Within r2SCAN, the (210) surface of rock-salt MgSe in Fm-3m (ending in half a plane of MgSe over MgSe) is found to have an outward relaxation of surface Mg atoms relative to the slab center of -0.24 angstrom and an outward relaxation of surface Se atoms relative to the slab center of 0.14 angstrom.